PET-OMAD-S+D3(BJ) (machine-learned potential) gives monoclinic ordered GaSe0.75S0.25 [#8] a heat of formation of -0.57 eV per atom.